TiTa<sub>4</sub> in #166 was studied in DFT (PBEsol), where its conventional cell volume (hexagonal axes, Z = 3) equals 261.0 Å³.